First-principles data

Crystal & Space group & Functional & Remark & Result \\
\hline
Lu$_3$ScOs$_8$ & P3m1 & PET-OMat-S (machine-learned potential) & - & unit cell volume 209.2 Å³; number of formula units Z 1 \\
LaAu$_2$Bi & P6$_3$/mmc & DFT (r2SCAN) & - & unit cell volume (Z = 2) 203.0 Å³ \\
Ag3Bi2Te3I3 & P31m & r2SCAN+D4 & - & unit cell volume 387.9 Å³; number of formula units Z 1 \\
CsTlI4 & I4/mcm & r2SCAN+rVV10 & - & unit cell volume (24 atoms) 1194 Å³; volume per atom 49.74 Å³ \\
Zn$_5$S$_3$Te$_2$ & R3m & PET-OMAD-S (machine-learned potential) & - & unit cell volume (hexagonal axes) 677.0 Å³; number of formula units Z 3 \\
Ti$_2$CGe & R3m & DFT (r2SCAN) & - & unit cell volume (hexagonal axes) 160.1 Å³; number of atoms in the cell 12 \\
AlGa2InP3Sb & #6 & DFT (PBEsol) & - & unit cell volume 375.2 Å³; number of atoms in the cell 16; volume per atom 23.45 Å³ \\
ScNi$_2$P$_2$ & I4/mmm & DFT (PBEsol) & - & unit cell volume (Z = 2) 127.1 Å³; volume per atom 12.71 Å³ \\
CsBr$_2$F & P4mm & r2SCAN+rVV10 & - & unit cell volume (Z = 1) 128.6 Å³ \\
Zr$_5$Mn$_3$ & P4/mmm & DFT (PBEsol) & - & unit cell volume 136.6 Å³; number of atoms in the cell 8 \\
Ba$_3$Mg$_2$ & P$\bar{3}$m1 & DFT (r2SCAN) & - & unit cell volume (5 atoms) 247.5 Å³ \\
Ba$_8$Au$_3$N & C222 & DFT (r2SCAN) & - & unit cell volume (Z = 2) 1102 Å³; volume per atom 45.90 Å³ \\
LuAg$_6$ScSb$_4$S$_{12}$ & R3 & r2SCAN+rVV10 & - & unit cell volume (hexagonal axes) 1822 Å³; number of formula units Z 3; volume per atom 25.31 Å³ \\
In2AlNP2 & Imm2 & DFT (PBEsol) & - & unit cell volume 234.7 Å³; number of formula units Z 2 \\
YWN$_3$ & Pmc2$_1$ & DFT (r2SCAN) & - & unit cell volume 129.5 Å³; number of atoms in the cell 10 \\
LiZnPO$_4$ & R3 & r2SCAN+rVV10 & - & unit cell volume (hexagonal axes) 1450 Å³; number of formula units Z 18 \\
LiBaAs & P$\bar{6}$m2 & SevenNet-l3i5 (machine-learned potential) & - & unit cell volume 83.23 Å³; number of atoms in the cell 3 \\
V$_3$Ni$_2$ & I4/mmm & DFT (PBEsol) & - & unit cell volume 117.3 Å³; number of formula units Z 2 \\
SP$_2$O$_6$F$_2$ & P$\bar{3}$ & rVV10 & - & unit cell volume (Z = 1) 137.6 Å³ \\
Pd$_2$GaAlGe$_4$Ir$_4$Te$_6$ & P2$_1$ & r2SCAN+rVV10 & - & unit cell volume 729.7 Å³; number of formula units Z 2 \\
AlBP$_2$ & R3m & PET-OMat-S+D3(BJ) (machine-learned potential) & - & unit cell volume (hexagonal axes, 12 atoms) 188.0 Å³ \\
ScIBr & P2$_1$/m & r2SCAN+rVV10 & - & unit cell volume 186.3 Å³; number of formula units Z 2 \\
Rb2Li2Cd2Se3S & C2 & DFT (PBEsol) & - & unit cell volume (20 atoms) 509.3 Å³ \\
SOF2 & P21 & HSE06+D3 & - & unit cell volume 135.4 Å³; number of formula units Z 2; volume per atom 16.92 Å³ \\
MnTa$_2$Si$_4$N$_9$ & P3m1 & DFT (r2SCAN) & - & unit cell volume (16 atoms) 169.0 Å³ \\
Mn$_2$Fe$_3$Co$_3$ & Pmm2 & DFT (PBEsol) & doubtful & unit cell volume 81.05 Å³; number of atoms in the cell 8; volume per atom 10.13 Å³ \\
cubic Rb$_2$TeBr$_6$ & - & PBE0 & - & unit cell volume 1328 Å³; number of formula units Z 4 \\
Mg$_2$SbI & I$\bar{4}$2d & DFT (PBEsol) & - & unit cell volume (16 atoms) 569.8 Å³; volume per atom 35.61 Å³ \\
LaMgCuAg & F$\bar{4}$3m & DFT (r2SCAN) & - & unit cell volume 353.4 Å³; number of atoms in the cell 16 \\
B$_6$N$_5$P & R32 & GFN1-xTB (tight binding) & - & unit cell volume (hexagonal axes, Z = 3) 368.7 Å³ \\
Rb$_2$ZnSnTe$_4$ & I$\bar{4}$2m & DFT (PBEsol) & - & unit cell volume 543.1 Å³; number of atoms in the cell 16 \\
Hf$_2$Cu$_6$C & Fm$\bar{3}$m & DFT (PBEsol) & - & unit cell volume 465.3 Å³; number of atoms in the cell 36; volume per atom 12.92 Å³ \\